DFT results

Li3Sn4Se8 in R-3m
functional: r²SCAN+rVV10
plasma frequency for light polarized along a: 3.32 eV
plasma frequency ωp along b: 3.32 eV
ωp,c: 2.82 eV
largest plasma energy ħω_p along any direction: 3.32 eV

Ca4GaSn3 in Pmm2, No. 25
functional: r²SCAN+rVV10
plasma frequency for light polarized along a: 2.00 eV
plasma frequency ωp along b: 3.48 eV
ωp,c: 1.05 eV
largest plasma energy ħω_p along any direction: 3.48 eV